Computed values

compound  symmetry  functional  net spin moment [μ_B/atom]
Mg3Ir3Ga2  R3m  r²SCAN  0.00